DFT results

DFT (PBEsol) predicts that Cr (space group Im3̄m) has a spin moment of Cr of 0.00 μB. In experiments on Cr (Im-3m), the ordered moment is 0.4 μB (for Cr, bulk).